At the r2SCAN level, La2Fe2Si2C [C2/m] shows a C44 of 58.2 GPa, a C55 of 37.6 GPa, a C66 of 55.5 GPa, a C15 of -2.8 GPa, a C25 of 2.6 GPa and a C35 of -30.6 GPa.
According to r2SCAN, Hf3Ni3PdAs4 [Pm, monoclinic] has a C44 of 72.2 GPa, a C55 of 62.0 GPa, a C66 of 75.6 GPa, a C15 of 1.0 GPa, a C25 of -1.7 GPa and a C35 of -16.2 GPa.
At the r2SCAN level, ferroelectric monobasic potassium phosphate shows a C44 of 13.4 GPa, a C55 of 12.7 GPa and a C66 of 45.1 GPa.
At the r2SCAN+rVV10 level, baria (BaO) [P63/m, hexagonal] shows a C11 of 42.5 GPa, a C12 of 27.6 GPa, a C13 of 40.8 GPa, a C33 of 61.2 GPa and a C44 of 6.0 GPa.
According to r2SCAN+rVV10, C15H11NOS2 [P-1] has a C24 of 9.1 GPa, a C25 of -1.0 GPa, a C26 of -2.1 GPa, a C34 of 0.0 GPa, a C35 of 0.0 GPa and a C36 of 0.4 GPa.
According to r2SCAN+U, BaMnMo2O8 [R-3, rhombohedral] has a C11 of 93.3 GPa, a C12 of 36.6 GPa, a C13 of 34.1 GPa, a C33 of 54.7 GPa, a C44 of 30.9 GPa and a C14 of 14.8 GPa.
According to r2SCAN, Hf2ZrP [Cmcm, orthorhombic] has a C44 of 68.9 GPa, a C55 of 97.2 GPa and a C66 of 78.1 GPa.
According to r2SCAN, Ba2Mn3As2O2 [I4/mmm, tetragonal] has a C11 of 130 GPa, a C12 of 44.8 GPa, a C13 of 37.9 GPa, a C33 of 84.4 GPa, a C44 of 47.6 GPa and a C66 of 57.5 GPa.
At the r2SCAN+rVV10 level, BaSrSiSe4 [P21/m, monoclinic] shows a C44 of 17.0 GPa, a C55 of 21.4 GPa, a C66 of 12.1 GPa, a C15 of -14.2 GPa, a C25 of 0.0 GPa and a C35 of -2.7 GPa.
According to r2SCAN, TaW3B4 [Pmm2, orthorhombic] has a C11 of 588 GPa, a C12 of 223 GPa, a C13 of 233 GPa, a C22 of 561 GPa, a C23 of 235 GPa and a C33 of 564 GPa.
At the r2SCAN level, V3C [Cmcm, orthorhombic] shows a C11 of 479 GPa, a C12 of 132 GPa, a C13 of 171 GPa, a C22 of 412 GPa, a C23 of 194 GPa and a C33 of 457 GPa.
According to r2SCAN, Ca2MgIn [Cmcm, orthorhombic] has a C44 of 32.8 GPa, a C55 of 13.4 GPa and a C66 of 18.9 GPa.
At the r2SCAN+rVV10 level, MnMo6Te6 [C2/m, monoclinic] shows a C46 of 3.3 GPa.
According to r2SCAN, AgZrO(PO4) [C2/c, monoclinic] has a C44 of 7.4 GPa, a C55 of 78.4 GPa, a C66 of 33.9 GPa, a C15 of 27.3 GPa, a C25 of -0.9 GPa and a C35 of -25.1 GPa.
According to r2SCAN, TbPtP [P-6m2, hexagonal] has a C11 of 250 GPa, a C12 of 157 GPa, a C13 of 85.0 GPa, a C33 of 162 GPa and a C44 of 57.1 GPa.
At the r2SCAN level, gadolinium digermanate (Gd2Ge2O7) [P-1, triclinic] shows a C44 of 24.2 GPa, a C55 of 45.7 GPa, a C66 of 38.7 GPa, a C14 of -7.8 GPa, a C15 of 12.6 GPa and a C16 of 10.8 GPa.
At the r2SCAN+rVV10 level, C5H4N2O5Sr [P21/c, monoclinic] shows a C44 of 19.6 GPa, a C55 of 11.7 GPa, a C66 of 40.5 GPa, a C15 of 14.5 GPa, a C25 of 0.3 GPa and a C35 of 1.9 GPa.
At the r2SCAN+rVV10 level, Sm(NH2SO3)3·H2O [P-1, triclinic] shows a C45 of -5.0 GPa, a C46 of -1.9 GPa and a C56 of 5.1 GPa.
At the r2SCAN level, K3CaHAs2O8 [C2/m, monoclinic] shows a C46 of -5.4 GPa.
At the r2SCAN level, KLiN2H4S2O6 [P21, monoclinic] shows a C44 of 16.0 GPa, a C55 of 14.2 GPa, a C66 of 14.7 GPa, a C15 of 1.7 GPa, a C25 of 1.0 GPa and a C35 of 0.0 GPa.
According to r2SCAN+U, Ag2MnF5 [C2/c, monoclinic] has a C11 of 77.7 GPa, a C12 of 32.9 GPa, a C13 of 47.1 GPa, a C22 of 90.4 GPa, a C23 of 59.6 GPa and a C33 of 104 GPa.
According to r2SCAN, Al4SnO7 [Pmn21] has a C11 of 128 GPa, a C12 of 36.8 GPa, a C13 of 11.8 GPa, a C22 of 140 GPa, a C23 of 20.0 GPa and a C33 of 90.7 GPa.
At the r2SCAN level, Mo3Zn3C [Fd-3m, cubic] shows a C11 of 396 GPa, a C12 of 138 GPa and a C44 of 136 GPa.
According to r2SCAN, La3Pt4 [R-3, rhombohedral] has a C11 of 123 GPa, a C12 of 79.6 GPa, a C13 of 83.9 GPa, a C33 of 142 GPa, a C44 of 26.9 GPa and a C14 of 1.4 GPa.